r2SCAN+rVV10 predicts that Y<sub>2</sub>PtTe (R-3m, no. 166) has a shortest Y–Pt distance of 2.84 Å and a shortest Y–Te distance of 3.17 Å.

HSE predicts that LiCd<sub>2</sub>InTeSe<sub>3</sub> (Cm, no. 8) has a V/N of 29.2 Å^3/atom.

r2SCAN+rVV10 gives ammonium trifluoroberyllate (P2<sub>1</sub>/c, no. 14) an energy above the hull (EAH) of 0.0 meV per atom, an E<sub>coh</sub> per atom of 4.14 eV/atom and a D<sub>calc</sub> of 1.76 g/cc.

r²SCAN gives Rb2GaB5O10·4H2O (C2221) an energy above the hull (EAH) of 13 meV per atom, an E<sub>coh</sub> per atom of 5.05 eV/atom and a D<sub>calc</sub> of 2.53 g/cc.

r2SCAN+rVV10 gives a CdZnTe<sub>2</sub>(100) (P-4m2) [zincblende (110)]/K<sub>2</sub>O(110) (Fm-3m) stack a work of interfacial separation of 1.12 J/m2, a minimum distance across the interface d<sub>min</sub> of 1.88 Å and an interfacial dipole shift of 3.25 eV.

GGA-PBEsol gives the (100) surface of Tl2TiO3 (Pnma) (18.9 Å film) an E<sub>surf</sub> of 0.28 J/m2.

r2SCAN+SOC gives p-type transport in SmMgGa (P-62m, no. 189) (remark: The undoped crystal's own electrons and holes change the coefficient by 10 μV/K or more up to 10²⁰ per cm³ at 300 K, up to 10²¹ at 600 K and up to 10²¹ at 900 K, and the second set's often at heavier doping and lower temperature too. Those values, of which some even have their sign reversed, hang on the overlap, and on giving electrons and holes the same relaxation time. r2SCAN can close a real gap. In the DFT code and without spin-orbit coupling, HSE06 gives these bands no gap) a thermopower S with 1e+18 carriers/cm³ at 600 K of -37 uV/K, a thermopower S with 1e+19 carriers/cm³ at 600 K of -36 uV/K, a thermopower S with 1e+20 carriers/cm³ at 600 K of -27 uV/K and a thermopower S with 1e+21 carriers/cm³ at 600 K of 43 uV/K.

r²SCAN predicts that KSb<sub>4</sub>O<sub>6</sub>I (P6/mmm, no. 191) has a theoretical E<sub>g</sub>^dir (with SOC) of 3.05 eV.

r2SCAN+SOC predicts that a titanium-on-indium substitution in blue gold (AuIn<sub>2</sub>) (12.5% Ti) has a D(E) averaged from about 0.4 eV below to about 0.4 eV above E<sub>F</sub> of 0.449 states/eV per atom, a net magnetic moment of the simulation cell (spin only) of 0.840 μB, a largest atomic spin magnetic moment of 0.671 μB and a largest absolute orbital contribution to an atom's magnetic moment of 0.044 μB.

MS2 gives magnesium chromite (Cmcm, no. 63) (remark: in its own antiferromagnetic order) a magnetization M of 0.00 Bohr magnetons per atom.

r²SCAN gives Cu<sub>3</sub>VTe<sub>2</sub>Se<sub>2</sub> (Cmm2, no. 35) (at 600 K) a median phonon MFP for thermal transport of 45 nm, a median heat-carrier speed of 1.8 km s⁻¹ and a median phonon scattering time for heat-carrying modes of 22 ps.

rVV10 predicts that InSbSSe2 (P3m1) (+1.5% shear strain between [11-20] and [1-100]) (remark: without LO-TO splitting) has an ω<sub>max</sub>(Γ) of 208 cm-1.